Computed values

trigonal Ba1 O6 Sb2 [P-31m], at 300 kelvin
functional: r²SCAN
median free path of the heat carriers: 26 nm
median vg of heat-carrying phonons: 2.7 km/s
median relaxation time of heat-carrying phonons: 12 ps

Ba2Pd5As4 [Fmmm]
functional: r²SCAN
bare Drude plasma energy: 3.20 eV
minimum unscreened plasma energy over polarizations: 3.10 eV
position of the lowest plasmon resonance: 11.23 eV
localised surface plasmon Q factor (−ε1/ε2) for 633 nm light: 0.01
solar energy absorption of an opaque layer: 50 %
visible light transmittance of a 10 nm film: 40 %

NaCuO [I4/mmm]
functional: r²SCAN
modulus of the copper nuclear quadrupole coupling e²Qq/h: 46.5 MHz
highest zero-field quadrupole resonance frequency of the Cu nuclei: 23.3 MHz
electric field gradient Vzz at O: -5.50 ×10²¹ V/m²
(Vxx − Vyy)/Vzz at the O site: 0.18
modulus of the oxygen nuclear quadrupole coupling e²Qq/h: 3.41 MHz
highest zero-field quadrupole resonance frequency of the O nuclei: 1.02 MHz

orthorhombic Cu1 Li1 O4 Sb1 [Imma]
functional: r²SCAN
electron effective mass: 4.10 m₀

tetragonal Ag1 As4 Cu3 Sr2 [P-4m2], neutral As vacancy (site 2 of 3), 30-site supercell
functional: HSE06
DOS within ~0.4 eV of EF: 0.273 states/eV per atom

monoclinic Ca₂V(HPO₄)₂(PO₄)·H₂O [C2/c]
functional: r2SCAN+U
mean Ca Bader volume: 11.9 Å³
mean V Bader volume: 8.0 Å³
mean H Bader volume: 1.9 Å³
mean P Bader volume: 2.8 Å³
mean O Bader volume: 15.1 Å³

Ca2SF2 [I4/mmm]
functional: PBEsol
maximum zone-centre vibrational frequency of the computational cell: 418.1 cm⁻¹

Ba2ZnAsN [P21/m], (001) surface, ending in Ba over As, from the bulk band edges
functional: r2SCAN+rVV10
conduction band minimum below the vacuum level: 1.59 eV